hybrid DFT (HSE06) run on Rb2Ca2UO6 (C2/m) finished: theoretical band-gap energy = 4.21 eV